## MnAgF6 in R-3
PBEsol results
cell volume V (hexagonal axes): 307.3 Å³
number of formula units Z: 3

## ZrV₂S₅Se in Cm
rVV10 results
cell volume V (Z = 2): 367.2 Å³

## Tb₂MgPd in P4/mmm
r2SCAN results
cell volume V: 97.68 Å³
number of atoms in the cell: 4

## Sb₂S₃ in Pnma
PBE+D3(BJ) results
cell volume V (Z = 4): 468.0 Å³

## HfZr₂Ga₃Al₆ in Fmmm
MACE-MPA-0 (machine-learned potential) results
cell volume V: 820.5 Å³
number of formula units Z: 4

## Ni₂B in I4/mcm
MS1 results
cell volume V (12 atoms): 101.7 Å³

## Co₂PtNiSi₂ in P4̄m2
HSE06 results
cell volume V: 75.78 Å³
number of formula units Z: 1
volume per atom: 12.63 Å³

## BaPdZnGa in R3m
r2SCAN results
cell volume V (hexagonal axes, 12 atoms): 295.0 Å³

## B2NAs in R3m
PBEsol results
cell volume V (hexagonal axes, 12 atoms): 116.3 Å³
volume per atom: 9.692 Å³

## LaY₂Al₂ in P4/mbm
r2SCAN results
cell volume V (Z = 2): 272.5 Å³
volume per atom: 27.25 Å³

## Ag₂ZnSnS₄ in I4̄2m
mBEEF results
cell volume V (Z = 2): 374.8 Å³
volume per atom: 23.43 Å³

## rock-salt ScN
optB88-vdW results
cell volume V: 91.34 Å³
number of atoms in the cell: 8

## LiCu₃Bi₈Te₂ in P3m1
r2SCAN+rVV10 results
cell volume V (14 atoms): 407.5 Å³

## LuCuO₃ in Pnma
r2SCAN results
cell volume V: 216.2 Å³
number of atoms in the cell: 20

## TiTaWCo₉ in P3m1
EAM (force field) results
cell volume V: 149.1 Å³
number of atoms in the cell: 12
volume per atom: 12.42 Å³

## AgHg2GaSe2S2 in Cm
HSE06 results
cell volume V (16 atoms): 413.7 Å³

## V2Rh2In in I4/mmm
PET-MAD-S 1.6 (machine-learned potential) results
cell volume V: 147.4 Å³
number of formula units Z: 2

## CsCl-type TlY in Pm3̄m
WC results
cell volume V (Z = 1): 52.16 Å³

## alpha-Zr
MACE-MPA-0 (machine-learned potential) results
cell volume V: 46.93 Å³
number of atoms in the cell: 2
volume per atom: 23.47 Å³

## VSnS₄ in P3̄m1
vdW-DF results
cell volume V: 135.5 Å³
number of formula units Z: 1
volume per atom: 22.58 Å³

## HfWO4 in P2/c
r2SCAN results
cell volume V (Z = 2): 142.4 Å³

## Bi₄Sb₂Se₄Te₅ in Cm
SevenNet-0+D3(BJ) (machine-learned potential) results
cell volume V (30 atoms): 917.2 Å³

## Co₄AgAl₅ in P4/mmm
r2SCAN results
cell volume V: 122.9 Å³
number of formula units Z: 1

## spinel MgLu₂S₄
PET-OMAD-S (machine-learned potential) results
cell volume V (56 atoms): 1284 Å³
volume per atom: 22.92 Å³